Simulation summary

K2ZnSn2Se6 (P4/ncc) by r2SCAN+rVV10 -> unit cell volume (44 atoms) 1299 Å³